First-principles data

crystal & space group & case & method & remark & result \\
\hline
amorphous In$_{38.4}$Zn$_{2}$O$_{59.6}$ & - & - & r2SCAN+rVV10 & a learned potential made the glass & electronic dielectric constant 4.57; static dielectric constant 16.9 \\
CdZnCl$_{4}$ & P222$_{1}$ & - & PET-MAD-S 1.6 (machine-learned potential) & - & lowest optical phonon at the zone centre (negative if imaginary) 23.55 cm⁻¹ \\
Pt$_{7}$Ni$_{2}$Ca$_{3}$ & R$\bar{3}$m & - & r²SCAN & - & states at the Fermi level per eV per atom of its element (Ca 3d) 0.11; states at the Fermi level per eV per atom of its element (Ni 3d) 0.62; states at the Fermi level per eV per atom of its element (Pt 5d) 0.41 \\
TiGeVO$_{6}$ & Pna2$_{1}$ & - & r2SCAN+U & - & calculated band gap 1.2 eV \\
CoCu$_{2}$B$_{2}$O$_{6}$ & P2$_{1}$/c & - & HSE06 & - & calculated least direct gap 3.11 eV \\
Zn0.5Cd0.5Se/Zn0.25Mg0.75Se on InP(001) & - & - & HSE06+SOC & - & electron barrier from the first layer into the second 0.738 eV; hole barrier from the first layer into the second 0.620 eV; calculated first layer's gap 1.75 eV; calculated second layer's gap 3.11 eV \\
EuFrSb & P4/nmm & - & HSE06 & - & calculated least direct gap 1.67 eV \\
MgZnSnO4 & Imma & at 600 K & r²SCAN & - & median free path (heat carriers) 55 nm; median speed (heat carriers) 3.5 km/s; median lifetime (heat carriers) 15 ps \\
amorphous Si66B25Li9 oxide & - & - & r2SCAN+rVV10 & a learned potential made the glass; the cells have voids & harmonic heat capacity (500 K) 1.05 J/(g K); harmonic heat capacity (600 K) 1.13 J/(g K) \\
Co$_{4}$NbMn & F$\bar{4}$3m & - & MACE-MPA-0 (machine-learned potential) & - & formation energy -0.1 eV per atom \\
K$_5$BaNbP$_4$ & Cc & - & r2SCAN+rVV10 & - & energy above hull 0.0 meV/atom; cohesive energy 3.30 eV/atom; density 2.60 g/cm³ \\
Al$_{4}$RhEu$_{2}$Ge$_{2}$ & I4/mmm & - & r²SCAN & - & states at the Fermi level 0.50 per eV per atom \\
Cu$_{2}$ZnMg$_{2}$O$_{5}$ & Imm2 & - & PBEsol+DMFT & - & largest lasting moment of a d shell in the paramagnet 0.949 μB; largest instantaneous moment of a d shell 0.979 μB \\
Bi$_{3}$HfHgLa & P2$_{1}$/m & - & r2SCAN-L & doubtful: it includes the strain energy of another functional's geometry & formation energy -0.4 eV per atom \\
V$_{3}$Sr$_{5}$O$_{13}$ & P6$_{3}$/m & - & r²SCAN & - & hole mass (in the ab plane) 9.4 m_e \\
Sr6Au5Sn & Immm & - & r²SCAN & - & calculated band gap 0.0 eV \\
PdCo$_{3}$ & P4/nmm & - & r²SCAN & - & density 9.87 g/cm³; energy above competing phases 36 meV/atom; cohesive energy 4.54 eV/atom; states at Fermi level 0.75 per eV per atom \\
Tb3Cu3Sb4 & I-43d & - & r²SCAN & - & rms displacement along one axis at 0 K (Tb) 0.036 Å; rms displacement along one axis at 0 K (Cu) 0.044 Å; rms displacement along one axis at 0 K (Sb) 0.035 Å \\
amorphous Al$_{13}$Mg$_{11.7}$Si$_{9.3}$Sc$_{6.5}$O$_{59.5}$ & - & - & a learned potential & - & density 2.916 g/cm³; number density 82.063 atoms/nm³; mean coordination of the cations 4.627 \\
TaLaSrBaO$_{6}$ & Cm & - & PBEsol & - & formation energy -3.2 eV per atom \\
Cs4Sb2O5 & Cm & - & r2SCAN+rVV10 & - & distance to the next valence band 0.45 eV \\
Al$_{4}$Mo & I4/m & - & PBEsol & - & lowest optical phonon at the zone centre (negative if imaginary) 200.2 cm⁻¹ \\
TaCu$_{3}$O$_{4}$ & C2/c & - & r²SCAN & - & volume 13 Å³ per atom \\
V$_{3}$CN$_{2}$ & Amm2 & - & PBEsol & - & density of states within about 0.2 eV of the Fermi level 0.288 states/eV per atom; shear modulus (Hill average) 158.9 GPa; Young's modulus (Hill average) 404.6 GPa; Drude plasma energy (mean over directions) 3.343 eV; resistivity times mean free path, ρλ (mean over directions) 16.92 10⁻¹⁶ Ω m²; Poisson's ratio (Hill average) 0.273 \\